Computed values

| formula | symmetry | functional | remark | result |
|---|---|---|---|---|
| orthorhombic copper selenide Cu27Se16 | No. 25 | r²SCAN | - | total spin moment 0.00 μB per formula unit |
| C15 ZrCr2 | Fd-3m | LAK | in its own antiferromagnetic order | total magnetic moment per formula unit 0.00 μB |